Compound	Symmetry	Case	Functional	Maximum p-type thermoelectric figure of merit at 600 K (κL scaled from 300 K)
Cu3VTe4 (copper vanadium telluride)	P-43m, No. 215	-	derived from AMSET without the carriers' screening of phonons (r2SCAN's bands fitted to HSE06's, with spin-orbit coupling), and from the phonons' Boltzmann equation (r2SCAN)	0.55
CsGaS2-mC16	C2/c, No. 15	-	derived from AMSET without the carriers' screening of phonons (r2SCAN's bands fitted to HSE06's, with spin-orbit coupling), and from the phonons' Boltzmann equation (r2SCAN+rVV10)	0.137
CuMgInTe3 (copper magnesium indium telluride)	C2221, No. 20	temperature: 600, bands: hse06, carriers: holes, doping: 19	derived from AMSET without the carriers' screening of phonons (r2SCAN's bands fitted to HSE06's, with spin-orbit coupling), and from the phonons' Boltzmann equation (r2SCAN)	0.287